Simulation summary

When rhombohedral MgSnN$_{2}$ (R-3m) is calculated with r2SCAN+rVV10, the cell volume V (hexagonal axes, 12 atoms) is 133.6 Å³.

We ran r2SCAN on trigonal NbCr$_{3}$Al$_{2}$C$_{2}$ (P3m1) and found that its cell volume V (8 atoms) is 94.75 Å³.

We ran PBE on orthorhombic TiTaNbC$_{3}$ (Imm2) and found that its cell volume V (Z = 2) is 130.8 Å³.

When Cd4S2SeTe (Cm) is calculated with PBEsol, the cell volume V is 443.6 Å³, the number of formula units Z is 2 and the volume per atom is 27.73 Å³.

We ran r2SCAN+D3(BJ) on monoclinic Ti$_{2}$PtS$_{4}$Se$_{2}$ (Cm) and found that its cell volume V is 360.3 Å³, its number of atoms in the cell is 18 and its volume per atom is 20.02 Å³.

We ran PBEsol on monoclinic Cd$_{4}$HgS$_{3}$Te$_{2}$ (Cm) and found that its cell volume V is 565.3 Å³ and its number of formula units Z is 2.

When tetragonal BeSb$_{2}$O$_{6}$ (P4$_{2}$/mnm) is calculated with HSE06, the cell volume V is 183.2 Å³ and the number of atoms in the cell is 18.

When tetragonal Ba$_{3}$CaF$_{4}$Cl$_{4}$ (I4mm) is calculated with PBE, the cell volume V is 547.8 Å³ and the number of formula units Z is 2.

We ran PBE+D3(BJ) on 2H-TaS$_{2}$ and found that its cell volume V is 110.8 Å³ and its number of atoms in the cell is 6.

We ran TPSS on monoclinic Sn$_{4}$PbCdSe$_{6}$ (C2/m) and found that its cell volume V is 655.1 Å³, its number of atoms in the cell is 24 and its volume per atom is 27.30 Å³.

When tetragonal Th$_{3}$Bi$_{2}$N$_{2}$ (I4/mmm) is calculated with r2SCAN, the cell volume V (Z = 2) is 358.7 Å³.

We ran r2SCAN+D4 on ω-Zr (P6/mmm) and found that its cell volume V (3 atoms) is 69.12 Å³.

When RaBaPt (P3m1) is calculated with r2SCAN+rVV10, the cell volume V is 138.1 Å³, the number of formula units Z is 1 and the volume per atom is 46.02 Å³.

We ran SevenNet-0 (machine-learned potential) on rhombohedral ScInSe$_{2}$ (R-3m) and found that its cell volume V (hexagonal axes, 12 atoms) is 313.8 Å³.

When tetragonal Mo$_{3}$Fe$_{3}$Al$_{2}$C$_{2}$ (P-4m2) is calculated with PBE, the cell volume V (10 atoms) is 126.7 Å³.

We ran optB88-vdW on monoclinic NbSnS$_{4}$ (P2/m) and found that its cell volume V is 134.0 Å³ and its number of formula units Z is 1.